formula & symmetry & method & mean nearest-neighbour (NN) separation for tellurium [Å] \\
\hline
BiSb3Te6 & P21/m & PBEsol & 2.952 \\